We ran DFT-r2SCAN on LaRuRhP2 (I-4m2) and found that its bulk modulus K is 130 GPa. When In2GaNSb2 (P-4m2) is calculated with DFT-PBEsol, the bulk modulus K is 63 GPa. We ran DFT-r2SCAN on MgCu5Ge2 (P4/mmm) and found that its bulk modulus K is 110 GPa. We ran r2SCAN+U+rVV10 on garnet-type Co3Al2Si3O12 and found that its bulk modulus K is 192 GPa.